Simulation summary

compound; space group; method; remark; result
Ga2 S4 Sb1; No. 87; DFT (PBEsol); -; "volume of the unit cell 313.9 Å³; number of formula units Z 2"
Au1 Ga3 Sc2; No. 156; hybrid DFT (HSE06); -; volume of the conventional unit cell (6 atoms) 110.4 Å³
Ba1 Cu2 Mg1 O8 V2; No. 147; hybrid DFT (HSE06); -; unit-cell volume (14 atoms) 175.9 Å³
Na4Cd3PuO8; R-3m; DFT (r2SCAN); -; conventional cell volume (hexagonal axes, Z = 3) 631.7 Å³
Sr3RuSb3; C2/m; DFT (r2SCAN); -; "unit cell volume (Z = 4) 861.0 Å³; volume per atom 30.75 Å³"
Nb1 O4 Sn1; No. 15; DFT (r2SCAN); -; volume of the conventional unit cell (Z = 8) 613.0 Å³
Cs3Mn2I8; R-3m; r2SCAN+U+rVV10; -; unit cell volume (hexagonal axes, 39 atoms) 1796 Å³
Cl1 H2 N1; No. 36; r2SCAN+D4; -; unit cell volume (16 atoms) 192.6 Å³
Al2 Ga1 In1 O6; No. 146; SevenNet-0 (machine-learned potential); -; "unit cell volume (hexagonal axes) 299.3 Å³; number of formula units Z 3"
C1 Hf1 Nb1 Pb1; No. 164; DFT (PBEsol); -; "unit cell volume 134.4 Å³; number of atoms in the cell 8"
Ta6NbBi; Pmm2; DFT (r2SCAN); -; conventional cell volume (Z = 1) 150.6 Å³
Al1 Cu3 P2; No. 160; r2SCAN+rVV10; -; unit-cell volume (hexagonal axes, 18 atoms) 287.3 Å³
Al1 Cd4 Sr5; No. 123; DFT (PBEsol); -; "cell volume V 310.6 Å³; number of atoms in the cell 10"
Sc6 Se1 Te2; No. 189; DFT (r2SCAN); -; "volume of the unit cell (Z = 1) 194.6 Å³; volume per atom 21.62 Å³"
Al4 Cr1 Fe5; No. 123; DFT (r2SCAN); doubtful: the cell isn't fully relaxed; unit cell volume (Z = 1) 117.0 Å³
BiSb3Se2Te4; Pm; rev-vdW-DF2; -; "cell volume 313.7 Å³; number of formula units Z 1"